Pd2PtNi5 [Cmmm]
functional: PBE
remark: another spin order may be lower
total magnetic moment: 4.49 μB per formula unit